Calculated properties

Crystal, Space group, Functional, Unit-cell volume (6 atoms) [Å³], Volume per atom [Å³]
intermetallic CaMgLi, #107, SCAN, 163.6, 27.27